C2N2 (Pbca), scheme: MBD, parts: molecules by HSE06+TS (on r2SCAN+rVV10's structures) => E_latt (HSE06+TS) 32.7 kJ/mol